First-principles data

When cadmium nickel silicide (Cd₂Ni₃Si) (R3̄m, No. 166) is calculated with PBEsol, the cell volume V (hexagonal axes, 18 atoms) is 240.2 Å³ and the volume per atom is 13.34 Å³.
When Cu₃Al intermetallic (I4/mmm, No. 139) is calculated with r²SCAN+rVV10, the cell volume V (Z = 2) is 95.48 Å³.
We ran MS-B86bl on Ti₆PtGa intermetallic (Pm3̄, No. 200) and found that its cell volume V is 129.0 Å³ and its number of atoms in the cell is 8.
We ran optB88-vdW on omeiite (OsAs₂) and found that its cell volume V (6 atoms) is 105.1 Å³.
When MgSc2Pd3 (P4/mmm) is calculated with WC, the cell volume V is 101.7 Å³ and the number of formula units Z is 1.
We ran rev-vdW-DF2 on tungsten molybdenum telluride (WMoTe₄) (C2/m, No. 12) and found that its cell volume V (24 atoms) is 609.9 Å³.
We ran PBE on ZrNb3Si4 (Pmm2) and found that its cell volume V is 131.5 Å³, its number of formula units Z is 1 and its volume per atom is 16.44 Å³.
When potassium tetrafluoroiodate (I4/mcm, No. 140) is calculated with r2SCAN, the cell volume V is 451.5 Å³ and the number of formula units Z is 4.
When rubidium potassium copper telluride (RbK₃Cu₄Te₄) (P3̄m1, No. 164) is calculated with r2SCAN, the cell volume V is 350.0 Å³, the number of atoms in the cell is 12 and the volume per atom is 29.17 Å³.
When PdPt3Ag (C2/c) is calculated with EAM (force field), the cell volume V (20 atoms) is 299.5 Å³ and the volume per atom is 14.98 Å³.
We ran SevenNet-l3i5 (machine-learned potential) on RuCo₂ intermetallic (P3̄m1, No. 164) and found that its cell volume V is 36.19 Å³ and its number of formula units Z is 1.
We ran r2SCAN on MgHgO2 (Pmmn) and found that its cell volume V is 99.19 Å³ and its number of formula units Z is 2.